First-principles data

Ag7Nb8O24 (R3); r²SCAN; unit cell volume (hexagonal axes) 1457 Å³; number of atoms in the cell 117
CdHgS2 (P-4m2); Stillinger-Weber (force field); unit cell volume 199.9 Å³; number of formula units Z 2
KLuW (C2/c); vdW-DF3-opt2; unit cell volume 617.8 Å³; number of formula units Z 4; volume per atom 12.87 Å³
Zr5CN4 (Immm); r²SCAN; unit cell volume 245.2 Å³; number of formula units Z 2